Computed values

- cesium potassium lead fluoride CsKPbF6 [P3m1, trigonal]: vdW-DF-C09 calculated VBM–CBM gap 2.92 eV